trigonal intermetallic ScMgNi<sub>5</sub> (space group P-3m1) | DFT (r2SCAN) (remark: the magnetic order is undecided) | site magnetic moment (max.): 0.50 μ_B | J<sub>s</sub>: 0.16 T | spin polarization ratio at the Fermi energy (absolute value): 33 % | FM stabilisation energy against the most favourable competing order: 0.0 meV per magnetic atom